La₂Pt₂In (P4/mbm) / r2SCAN meta-GGA / unit cell volume (Z = 2) 247.9 Å³
NbIrCo₄ (F4̄3m) / HSE06 hybrid DFT / unit cell volume (Z = 4) 306.6 Å³ / volume per atom 12.78 Å³